DFT results

With PBEsol + SOC, we obtain for A15 IrV<sub>3</sub> (Pm-3n) a temperature coefficient of resistivity at room temperature of 0.40 % per K, a volume resistivity at 77 K of 2.5 uOhm cm, a ρ<sub>wire</sub> (8 nm, 300 K, best of three axes) of 40 uOhm cm, a current-weighted electron mean free path at room temperature of 5.4 nm, a Drude relaxation time at room temperature of 13 fs and an electronic contribution to the thermal conductivity at room temperature (Wiedemann–Franz law) of 28 W/(m K).